First-principles data

Q: What does r²SCAN with HSE06 band edges give for Zr vacancy in ZrRhSb (F-43m)?
A: The no-phonon line energy for hole trapping by the defect in charge state -4 is 0.79 eV, the relaxation energy for hole capture in charge state -4 is 0.12 eV, the average phonon energy for hole capture in charge state -4 is 17 meV and the PL band maximum ħω_max for radiative capture of a VBM hole in charge state -4 is 0.67 eV.

Task: estimate the HSE result for Au3 Pd1 Ta2 (#99).
Answer: cell volume per atom 16.8 Å³ per atom

Q: What does r²SCAN give for Ni2 Sc7 Te2 (#44)?
A: The elastic constant C11 is 128 GPa, the elastic constant C12 is 55.7 GPa, the elastic constant C13 is 55.4 GPa, the elastic constant C22 is 134 GPa, the elastic constant C23 is 53.8 GPa and the elastic constant C33 is 108 GPa.

Q: What does r²SCAN give for Ba2TbTaO6 (Fm-3m) (remark: 4f levels left out)?
A: The convex hull distance ΔE_hull is 0.0 meV/atom, the ρ_calc is 7.73 g/cm3 and the formation enthalpy with spin-orbit coupling is -3.455 eV per atom.

Q: What does r²SCAN+U give for Ba3 Fe2 Hf1 O8 (#164) (remark: has imaginary modes)?
A: The frequency of the most unstable phonon mode is -105 cm^-1, the frequency of the highest phonon mode is 821 cm^-1 and the ω_LO,max at Γ is 812 cm^-1.

Task: estimate the r²SCAN+U+rVV10 result for Cd1 Cl6 K1 Ti1 (#15).
Answer: asymptotic Curie temperature -0.81 K

Q: What does PET-OMat-S (machine-learned potential) give for Cd1 S5 Zn4 (#160)?
A: The elastic constant C44 is 25.43 GPa, the ν_VRH is 0.303, the v_L (polycrystal) is 5.001 km/s, the speed of sound (shear waves, polycrystal) is 2.658 km/s and the Debye temperature from elastic constants is 318.9 K.

Task: estimate the r²SCAN result for Sc3Ni2Al4 (P-6).
Answer: B_0 106 GPa

Task: estimate the r²SCAN result for Co1 Fe1 Pt2 (#139).
Answer: ρ_calc 15.35 g/cm3, energy relative to the most stable decomposition products -28 meV/atom, cohesive energy E_c 5.48 eV per atom and density of states at the Fermi energy 0.43 per eV per atom

Q: What does GGA-PBEsol give for CdTi2Mo (P4/mmm) (on the lattice of MgTi2Mo)?
A: The room-temperature resistivity is 44.4 micro-ohm cm.

Task: estimate the r²SCAN+U+rVV10 result for Cd1 Cl6 Mn1 Sn1 (#163).
Answer: cell volume per atom 25.6 Å³ per atom

Q: What does LDA give for Sc9Al3N2 (P-3m1) (remark: doubtful: it includes the strain energy of another functional's geometry)?
A: The formation energy per atom is -0.96 eV per atom.

Q: What does r²SCAN give for half-Heusler TaFeSb (#216) (at 300 K)?
A: The cutoff frequency for 50% of the phonon heat transport is 94 cm^-1 and the cutoff frequency for 90% of the phonon heat transport is 168 cm^-1.

Q: What does r²SCAN give for recoil-free γ-ray resonance absorption by osmium-189 in Ge1 Li1 Os1 V1 (#216)?
A: The δ(Os) relative to the ¹⁸⁹Ir source is -0.52 mm/s and the osmium nuclear quadrupole coupling e²Qq is 0.00 mm/s.

Task: estimate the r²SCAN+rVV10 with HSE06 band edges result for the Li_i defect in Pt1 S2 (#166).
Answer: transition level ε(+1/0) measured from the VBM 1.36 eV and transition level ε(+1/0) measured down from the CBM 0.40 eV

Task: estimate the r²SCAN+U result for Tl3Cd2NiF9 (P-3m1).
Answer: electron effective mass m* 0.63 mₑ

Q: What does r²SCAN give for Au8 Ge2 Mg1 (#12)?
A: The mean ε2 over 800–2500 nm (interband only, no Drude term) is 68.

Q: What does r²SCAN give for Pd7 Te1 (#225)?
A: The partial DOS of Pd 4d states at E_F per eV and Pd atom is 1.34, the partial DOS of Te 5s states at E_F per eV and Te atom is 0.041 and the partial DOS of Te 5p states at E_F per eV and Te atom is 0.63.

Q: What does r²SCAN give for a dilute Al impurity in Se4 V3 (#12) (remark: it replaces V)?
A: The solution energy E_sol at solute saturation is 0.28 eV and the relaxation volume ΔV_rel is 3.5 Å³ per solute atom.

Q: What does r²SCAN+rVV10 with HSE06 band edges give for tetragonal LaSF(001) covered by trigonal La2O2S(01-11)?
A: The VBM of La2O2S relative to LaSF is -0.361 eV and the CBM of La2O2S relative to LaSF is 1.37 eV.

Q: What does GGA-PBEsol give for Ba3 O9 Sc4 (#166) (on the lattice of Ba3Lu4O9)?
A: The lowest zone-center optical phonon frequency (negative if imaginary) is -49.98 cm^-1, the mean high-frequency relative permittivity is 4.668, the long-wavelength index of refraction (isotropic average) is 2.161 and the birefringence Δn (n_e − n_o) is 0.069.

Task: estimate the r²SCAN+rVV10 result for orthorhombic CaNb2O4(010) covered by tetragonal YPO4(110).
Answer: work of separation per unit area 0.74 J m⁻², shortest interatomic distance across the interface 2.43 Å and interface dipole 0.06 eV

Q: What does r²SCAN+rVV10 shifted to the HSE06 gap give for Br2 Si1 Y2 (#164)?
A: The computed onset energy in excess of the band gap E_g is 0.48 eV, the energy at which direct absorption first reaches 10 per micrometre is 0.89 eV, the α at 589 nm (direct transitions only) is 33 per μm and the ideal solar cell efficiency for a 0.5 μm thick absorber with direct absorption only is 5.6 %.

Task: estimate the PBEsol+SOC result for fluorite-type ErH2 (+2% biaxial strain in the (110) plane, other dimensions held).
Answer: net magnetic moment μ 0.78 Bohr magnetons per atom